monoclinic Bi4Ti3O12 (No. 9); DFT-HSE06; magnetic moment: 0.00 μB per formula unit
hexagonal KLi2Be3P3 (No. 194); DFT-r2SCAN; net magnetic moment: 0.00 μB per formula unit
tetragonal SrCu2Ge2 (No. 129); DFT-r2SCAN; net magnetisation: 0.00 μB per formula unit
hexagonal SrPd2In (No. 194); DFT-r2SCAN; magnetic moment: 0.00 μB/formula unit
tetragonal Y2Co3RuGe4 (No. 115); SCAN (remark: doubtful; another spin order may be lower); magnetic moment: 0.93 μB per formula unit
tetragonal Ca3SiSe5 (No. 132); DFT-r2SCAN; magnetic moment per formula unit: 0.00 μB
triclinic MgGa3SnP5 (No. 1); DFT-r2SCAN; net magnetic moment: 0.00 μB per formula unit
monoclinic Cu2NiTiO4 (No. 13); r2SCAN+U; magnetic moment: 0.00 μB per formula unit
BaB2C5H2 (C2/m); DFT-r2SCAN; total magnetic moment: 0.00 μB per formula unit
Sr2SnS4 (Ama2); r2SCAN+rVV10; total magnetic moment per formula unit: 0.00 μB
monoclinic Fe4ZnC (No. 15); DFT-r2SCAN; total spin moment per formula unit: 9.45 μB
orthorhombic VCrB2 (No. 38); DFT-r2SCAN; total spin moment per formula unit: 0.00 μB
tetragonal TiSnO4 (No. 113); r2SCAN+rVV10; total spin moment: 0.00 μB/formula unit
NiPt6Si (P4/mmm); DFT-PBEsol; magnetic moment per formula unit: 0.00 μB
tetragonal ZrCrAu8 (No. 83); DFT-r2SCAN (remark: another spin order may be lower); magnetic moment: 3.57 μB per formula unit
trigonal KBiZn2Se4 (No. 164); DFT-HSE06; net magnetic moment per f.u.: 0.00 Bohr magnetons
orthorhombic MgMn5Rh6 (No. 71); DFT-r2SCAN; magnetic moment: 0.00 μB/formula unit
triclinic BaMnSbSe4 (No. 2); DFT-r2SCAN; total magnetic moment: 0.00 μB per formula unit
orthorhombic Cr2Mn3Fe (No. 38); DFT-PBE; magnetic moment: 0.01 μB/formula unit
tetragonal Ni7Al (No. 139); DFT-PBEsol; net moment per formula unit: 2.54 μB
WReS3Se (P3m1); optB88-vdW (remark: another spin order may be lower); total spin moment per formula unit: 0.55 μB
cubic Mg2Ti3O8 (No. 212); DFT-r2SCAN; net moment per formula unit: 0.00 μB
orthorhombic RbLu2F7 (No. 65); DFT-r2SCAN; total spin moment per formula unit: 0.00 μB
tetragonal KLu2F7 (No. 127); r2SCAN+rVV10; magnetic moment: 0.00 μB per formula unit
rhombohedral Zn2AuInO4 (No. 160); DFT-r2SCAN; total spin moment: 0.00 μB/formula unit
tetragonal Sr5Ga3 (No. 140); DFT-r2SCAN; net magnetic moment: 0.53 μB/formula unit
ZrNbNi2 (Pmma); DFT-r2SCAN; magnetic moment: 0.8 μB/formula unit
triclinic Ca2AgO3 (No. 2); DFT-r2SCAN; net moment per formula unit: 0.00 μB
orthorhombic V3O2(BO3) (No. 18); DFT-HSE06; total magnetic moment: 0.00 μB per formula unit
monoclinic Ca5Ge2Se2S5 (No. 11); DFT-r2SCAN; magnetic moment per formula unit: 0.00 μB
CaLaSi2 (Pmmn); DFT-r2SCAN (remark: the magnetic order is undecided); total magnetic moment: 0.5 μB/formula unit
Pb2ZrRuO6 (P4/mmm); DFT-PBEsol (remark: another spin order may be lower); magnetic moment: 1.89 μB/formula unit